DFT results

r²SCAN predicts that tetragonal TlSr2Na2 [I4/mmm] has an enthalpy of formation of -0.22 eV/atom. r2SCAN + SOC gives n-type carriers in monoclinic ScSbSe3 [P21/m] (remark: The undoped crystal's own electrons and holes change the coefficient by 10 μV/K or more up to 10¹⁹ per cm³ at 900 K, and the second set's often at heavier doping and lower temperature too. Those values hang on the gap, and on giving electrons and holes the same relaxation time. r2SCAN usually makes a gap too narrow. HSE06 gives these bands a gap of 1.08 eV) a thermopower at 300 K for a doping level of 1e+18 cm⁻³ of -525 μV/K, a thermopower at 300 K for a doping level of 1e+19 cm⁻³ of -327 μV/K, a thermopower at 300 K for a doping level of 1e+20 cm⁻³ of -136 μV/K and a thermopower at 300 K for a doping level of 1e+21 cm⁻³ of -28 μV/K.